Computed values

crystal	symmetry	theory	remark	result	experiment
C13H8Co2MoO7	P-1	DFT-HSE06	-	theoretical least direct gap 2.38 eV; theoretical band gap with spin-orbit coupling 2.38 eV	-
triclinic HfZrO4(001) [baddeleyite (001)]/orthorhombic Rb2S3(010) junction	-	r²SCAN+rVV10	-	work of separation 1.11 J/m²; shortest distance across 2.65 Å; interface dipole 0.88 eV	-
rhombohedral B3O9ScSr3	R-3	DFT-r2SCAN	-	theoretical least direct gap 5.34 eV	-
orthorhombic InSbSe3	Pnma	G0W0 from r²SCAN (with r²SCAN's spin-orbit coupling added)	-	theoretical least direct gap by G0W0 with spin-orbit coupling 1.73 eV; theoretical excess of the least direct gap over the band gap by G0W0 with spin-orbit coupling 0.19 eV	-
tetragonal GaMnO6Ta	P4_2nm	r²SCAN+U shifted to the HSE06 gap	-	theoretical onset above band gap 0.76 eV; onset of direct absorption at 10 per μm 3.79 eV; direct absorption at 589 nm 0.00 per μm; efficiency of an ideal solar cell 0.5 μm thick by direct absorption 2.1 %	-
tetragonal SnTe3Tl4	I4/mcm	r²SCAN+rVV10	-	field gradient Vzz (Tl) -13.9 ×10²¹ V/m²; field gradient's asymmetry (Tl) 0.34; field gradient Vzz (Sn) -2.50 ×10²¹ V/m²; field gradient's asymmetry (Sn) 0.00	-
Mg7Si4O14(OH)2	C2	PBE+D3	in the model cell's axes, which needn't be the real crystal's	elastic constant C11 252 GPa; elastic constant C12 65.4 GPa; elastic constant C13 86.4 GPa; elastic constant C33 273 GPa; elastic constant C44 86.8 GPa; elastic constant C66 81.3 GPa	-
orthorhombic Au3Sr	Pmmm	DFT-r2SCAN	-	permittivity at 633 nm (ε1) -7.1; permittivity at 633 nm (ε2) 15	-
La2Ni2Zn3Al	Cm	DFT-r2SCAN	-	formation energy -0.45 eV/atom	-
rhombohedral Ir2Y3	R-3c	DFT-r2SCAN	-	permittivity at 633 nm (ε1) 4.1; permittivity at 633 nm (ε2) 17	-
hexagonal calcium monotelluride	P6_3/mmc	DFT-r2SCAN	-	density 4.27 g/cm³; energy above competing phases 14 meV/atom; cohesive energy 4.09 eV/atom	CaTe (B1, Fm-3m): density 4.33 g/cm³; CaTe (Fm-3m): cohesive energy 662 kJ/mol (heats of formation)
Ho2MgGeO6	P21/c	HSE06, of the electrons alone, at long wavelengths	-	birefringence 0.035; refractive index 1.938	-